According to r2SCAN meta-GGA, LiTaIrIn (F-43m) has a total magnetic moment of 0.00 μB per formula unit.
At the r2SCAN meta-GGA level, As1 Mo3 O16 Rb8 (P-1) (remark: the magnetic order is undecided) shows a total spin moment of 1.00 μB/formula unit.
At the r2SCAN+rVV10 level, Au1 O1 Sc3 (I4/mcm) shows a total magnetic moment of 0.00 μB/formula unit.
According to DFT (PBEsol), Ba1 Ru3 Zr2 (P4/mmm) has a net magnetic moment of 0.00 μB per formula unit.